| Formula | Space group | Case | Method | Remark | Result | experimental value |
|---|---|---|---|---|---|---|
| selenium dioxide | No. 135 | biaxially strained by -2% in the (001) plane | HISS | - | calculated lowest direct band-gap energy E$_{dir}$ 6.058 eV | - |
| Ni$_4$PdCo | No. 65 | biaxially strained by +2.25% in the (001) plane | PBEsol+DMFT | - | largest long-lived d-shell local moment in the paramagnetic state 1.689 Bohr magnetons; maximum short-time (τ = 0) d-shell moment 1.907 Bohr magnetons | - |
| SnSr$_2$K$_4$P$_4$ | No. 9 | - | HSE | - | calculated minimum direct band gap 1.58 eV; calculated E$_g$^SOC 1.57 eV; calculated direct band gap with SOC 1.57 eV | - |
| WTb$_3$B$_7$ | No. 63 | electrons in the conduction band | HSE | - | largest ratio of power factor to scattering time at 300 K 7.6 ×10¹⁰ W/(m K² s); largest ratio of power factor to scattering time at 600 K 16 ×10¹⁰ W/(m K² s); largest ratio of power factor to scattering time at 900 K 14 ×10¹⁰ W/(m K² s) | - |
| VNiBr$_6$ | No. 162 | - | r2SCAN+U+rVV10 | - | average electron effective mass 2.90 m0 | - |
| zinc telluride | No. 59 | - | r2SCAN+rVV10 | - | n(Zn 3d) per atom summed over filled states 10; mean energy of the filled zinc 3d states measured from the valence band edge -6.99 eV; n(Te 5s) per atom summed over filled states 1.9; mean energy of the filled tellurium 5s states measured from the valence band edge -11.14 eV; n(Te 5p) per atom summed over filled states 5.0; mean energy of the filled tellurium 5p states measured from the valence band edge -2.40 eV | - |
| SnBaTeO$_6$ | No. 163 | - | r2SCAN shifted to the HSE06 gap | - | direct-transition absorption onset at α = 1 × 10⁴ cm⁻¹ 5.26 eV; calculated absorption onset relative to the band gap 0.64 eV; direct-transition absorption onset at α = 10 × 10⁴ cm⁻¹ 5.60 eV; α$_{dir}$(589 nm) 0.00 per μm; maximum theoretical PV efficiency for a 0.5-micrometer-thick absorber (direct absorption only) 0.0 % | - |
| GaAl$_3$N$_4$ | No. 115 | - | MACE-MPA-0 (machine-learned potential) | - | atomic volume 10.9 Å³ per atom | - |
| Li$_6$KSbO$_6$ | No. 166 | - | r²SCAN | - | electric field gradient V$_{zz}$ at K -2.27 ×10²¹ V/m²; (V$_{xx}$ − V$_{yy}$)/V$_{zz}$ at the K site 0.00; K NQCC (absolute value) 3.31 MHz; max. NQR freq. (K) 1.66 MHz; electric field gradient V$_{zz}$ at Li 0.21 ×10²¹ V/m²; (V$_{xx}$ − V$_{yy}$)/V$_{zz}$ at the Li site 0.29 | - |
| Ga4Se2TeS3 | P1 | - | PET-OMat-S (machine-learned potential) | - | bulk modulus B$_0$ 25 GPa | - |
| silver thioarsenite | No. 161 | - | HSE | - | elastic modulus E at the HSE06 level 22 GPa; shear modulus μ 8 GPa; bulk modulus B 26 GPa; lowest shear modulus over all planes and directions 4.9 GPa; ratio of minimum linear compressibility to volume compressibility 2.4 % | shear modulus = 11 GPa (proustite, single crystal, 298 K, isotropic average), bulk modulus = 36.8 GPa (proustite, single crystal, 298 K, adiabatic) |
| ZrCr$_2$Tl$_3$Se$_6$ | No. 12 | - | r2SCAN+rVV10 | - | Tl-6s N(E$_F$) per eV per Tl atom 0.025; Tl-6p N(E$_F$) per eV per Tl atom 0.31; Cr-3d N(E$_F$) per eV per Cr atom 0.36; Zr-4d N(E$_F$) per eV per Zr atom 0.15; Se-4p N(E$_F$) per eV per Se atom 0.047 | - |
| Ce8C3O4N | R-3m | - | r²SCAN | - | avg. Bader vol. (Ce) 18.9 Å3; avg. Bader vol. (C) 16.7 Å3; avg. Bader vol. (O) 13.1 Å3; avg. Bader vol. (N) 14.8 Å3 | - |
| ZnCdMg$_6$O$_8$ | No. 123 | at T = 300 K | r²SCAN | - | lattice thermal conductivity along the a axis within a single 100 nm grain 6.4 W/mK; b-axis lattice thermal conductivity of a single 100 nm grain 6.4 W/mK; κ$_L$ along c in a single 100 nm grain 5.5 W/mK | - |
| SnCdAg$_2$S$_4$ | No. 7 | V$_{S}$, Wyckoff position 2a (0.37, 0.15, 1.0) | HSE | further charges may be stable | E(2+/0) - E$_{VBM}$ 0.27 eV; E$_{CBM}$ - E(2+/0) 1.32 eV | - |
| La$_8$Si$_5$As | No. 82 | - | r²SCAN | - | length of lattice vector a 9.326 Å; cell length c 9.319 Å | - |